DFT results

According to DFT-r2SCAN, Al<sub>2</sub>Pb<sub>2</sub>O<sub>5</sub> (C2/c, No. 15) has a magnetic moment per formula unit of 0.00 μB.
At the DFT-PBE level, CeCo2SnGe (I4mm, No. 107) (remark: another spin order may be lower) shows a magnetic moment per formula unit of 1.23 μB.
At the DFT-r2SCAN level, Ti8V15O52(AsO4) (R3) shows a magnetic moment per formula unit of 0.00 μB.
According to DFT-r2SCAN, Al<sub>2</sub>Ga<sub>2</sub>Ge<sub>4</sub>TeSe<sub>3</sub> (R3m, No. 160) has a magnetic moment per formula unit of 0.00 μB.
According to DFT-r2SCAN, AlBa<sub>5</sub>I<sub>4</sub> (I4/m, No. 87) has a magnetic moment per formula unit of 0.00 μB.
At the r2SCAN+rVV10 level, Cs2SeBr6 (Fm-3m) shows a magnetic moment per formula unit of 0.00 μB.
According to vdW-DF, L12 FePd<sub>3</sub> has a magnetic moment per formula unit of 4.23 μB.
According to DFT-r2SCAN, Be<sub>2</sub>CuPd (P4/mmm, No. 123) has a magnetic moment per formula unit of 0.00 μB.
At the DFT-PBE level, Ga<sub>2</sub>NiCoNd<sub>2</sub> (Pmc2<sub>1</sub>, No. 26) (remark: 4f moments left out) shows a magnetic moment per formula unit of 0.00 μB.
At the PBEsol+U level, CrVO<sub>2</sub>Cl<sub>2</sub> (Pmm2, No. 25) shows a magnetic moment per formula unit of 5.00 μB.
According to r2SCAN+D4, P2H4Cl2 (C2/m) has a magnetic moment per formula unit of 0.00 μB.
At the r2SCAN+U level, CrMn<sub>2</sub>Na<sub>2</sub>O<sub>6</sub> (C2, No. 5) shows a magnetic moment per formula unit of 2.00 μB.
According to DFT-PBE, Fe<sub>6</sub>NbGe<sub>6</sub> (P6/mmm, No. 191) has a magnetic moment per formula unit of 0.00 μB.
According to HISS, NiK<sub>2</sub>O<sub>2</sub> (I4/mmm, No. 139) (remark: other calculations of this phase find no net moment) has a magnetic moment per formula unit of 2.0 μB.
At the DFT-r2SCAN level, B<sub>6</sub>AsP<sub>5</sub> (P3m1, No. 156) shows a magnetic moment per formula unit of 0.00 μB.
At the DFT-r2SCAN level, MoNb<sub>3</sub>Zr<sub>2</sub> (R-3m, No. 166) shows a magnetic moment per formula unit of 0.00 μB.